Simulation summary

BaZn3Al (I4mm) by r2SCAN meta-GGA -> conventional cell volume 224.1 Å³, number of atoms in the cell 10
Mg5TeSe3S (P1) by r2SCAN meta-GGA -> unit cell volume 268.4 Å³, number of formula units Z 1, volume per atom 26.84 Å³
CuIr7 (Fm-3m) by DFT (PBEsol) -> unit-cell volume 442.2 Å³, number of formula units Z 4
L12 TaRh$_{3}$ (Pm$\bar{3}$m) by DFT (PBE) -> cell volume (Z = 1) 58.92 Å³
ZrSe2 (P-3m1) by PBE+D3(BJ) -> conventional cell volume 72.95 Å³, number of atoms in the cell 3, volume per atom 24.32 Å³
BaNi$_{3}$Mn$_{4}$O$_{12}$ (barium nickel manganese oxide) (R$\bar{3}$) by PBE+U -> unit cell volume (hexagonal axes, Z = 3) 634.8 Å³
ZrSiGe$_{2}$ (Cm) by DFT (PBE) -> cell volume 487.0 Å³, number of formula units Z 6
GdBiCr$_{2}$O$_{8}$ (gadolinium bismuth chromium oxide) (Imm2) by r2SCAN+U -> unit cell volume (Z = 2) 334.8 Å³
SrIrGa3 (I4mm) by r2SCAN meta-GGA -> conventional cell volume (10 atoms) 203.6 Å³
Pa-In compound PaIn (P4/mmm) by DFT-LDA -> unit cell volume (2 atoms) 45.46 Å³, volume per atom 22.73 Å³
Li$_{6}$Nb$_{2}$O$_{7}$ (lithium niobium oxide) (C2/c) by HSE06 hybrid DFT -> cell volume (60 atoms) 571.8 Å³
CoSi$_{2}$ (cobalt silicide) (C2/m) by r2SCAN meta-GGA -> unit cell volume (12 atoms) 149.1 Å³, volume per atom 12.43 Å³
Li-Cu compound LiCu (Pm$\bar{3}$m) by DFT (PBE) -> conventional cell volume (2 atoms) 25.51 Å³
Ga$_{2}$Al$_{2}$NSb$_{3}$ (P$\bar{4}$m2) by MACE-MPA-0 (machine-learned potential) (remark: doubtful: it relaxed to a cell whose proportions differ from the given one's by over 8%) -> volume of the unit cell (8 atoms) 194.4 Å³
Ag$_{3}$ZrTe$_{4}$ (silver zirconium telluride) (P$\bar{4}$3m) by r2SCAN+rVV10 -> conventional cell volume (8 atoms) 255.1 Å³, volume per atom 31.89 Å³
NaAu$_{2}$Ag$_{2}$P$_{4}$ (sodium gold silver phosphide) (P$\bar{3}$m1) by DFT (PBEsol) -> conventional cell volume 185.1 Å³, number of formula units Z 1, volume per atom 20.57 Å³
Cd$_{2}$Hf$_{3}$O$_{8}$ (cadmium hafnium oxide) (C2/m) by PET-OMat-S (machine-learned potential) -> volume of the conventional unit cell (Z = 2) 372.6 Å³, volume per atom 14.33 Å³
Mg5Zn3S4Se4 (Cm) by PET-MAD-S 1.6 (machine-learned potential) -> unit cell volume 740.9 Å³, number of formula units Z 2
ZrCr$_{2}$SiC$_{4}$ (P3m1) by r2SCAN meta-GGA -> unit cell volume (Z = 1) 92.90 Å³
IrNiSi$_{2}$ (iridium nickel silicide) (Pmn2$_{1}$) by optB88-vdW -> unit-cell volume 110.4 Å³, number of atoms in the cell 8
Ca$_{3}$Cu$_{2}$O$_{5}$ (calcium copper oxide) (Immm) by r2SCAN meta-GGA -> unit cell volume (Z = 2) 243.6 Å³
NbMoInC (niobium molybdenum indium carbide) (P$\bar{3}$m1) by r2SCAN meta-GGA -> unit-cell volume 121.7 Å³, number of atoms in the cell 8
Pb2HfGeSi2N8 (Cm) by MACE-MPA-0 (machine-learned potential) -> unit cell volume 331.0 Å³, number of formula units Z 2, volume per atom 11.82 Å³
ordered Mo$_{0.5}$W$_{0.5}$Se$_{2}$ (P$\bar{3}$m1) by GFN1-xTB (tight binding) -> volume of the conventional unit cell 231.9 Å³, number of atoms in the cell 12
Ag2SeO4 (Fddd) by r2SCAN+D4 -> cell volume V (Z = 8) 812.0 Å³
BiNi$_{2}$Te$_{2}$ (bismuth nickel telluride) (P6$_{3}$/mmc) by r2SCAN+rVV10 -> conventional cell volume 217.7 Å³, number of formula units Z 2
LaAgO$_{2}$ (lanthanum silver oxide) (R$\bar{3}$m) by SevenNet-l3i5 (machine-learned potential) -> conventional cell volume (hexagonal axes) 237.7 Å³, number of formula units Z 3, volume per atom 19.81 Å³
Zn$_{8}$Ti$_{7}$SnN$_{16}$ (zinc titanium tin nitride) (P1) by r2SCANh -> volume of the conventional unit cell 386.9 Å³, number of atoms in the cell 32, volume per atom 12.09 Å³
kutnohorite CaMnC$_{2}$O$_{6}$ by HSE06 hybrid DFT -> unit-cell volume (hexagonal axes, Z = 3) 340.2 Å³, volume per atom 11.34 Å³
TiCl2F2 (I4/mmm) by r2SCAN+rVV10 -> cell volume V 207.1 Å³, number of formula units Z 2
Ir-Rh-Pt compound IrRhPt$_{10}$ (C2/m) by DFT (PBEsol) -> volume of the unit cell (24 atoms) 355.8 Å³
Sr-Au-Sn compound Sr$_{2}$Au$_{15}$Sn$_{2}$ (R$\bar{3}$m) by r2SCAN meta-GGA -> unit-cell volume (hexagonal axes) 1174 Å³, number of formula units Z 3